Mn2FeF9 (C2/c) by r2SCAN => calculated band gap on the k-point mesh, which may exceed the true gap (0 if below 0.1 eV) 0.83 eV